Calculated properties

Sn2Mg6Si (#71) (at 600 K) was studied in r²SCAN, where its wavenumber below which modes carry 50% of the heat in a polycrystal with 100 nm grains equals 65 cm-1 and its wavenumber below which modes carry 90% of the heat in a polycrystal with 100 nm grains equals 202 cm-1.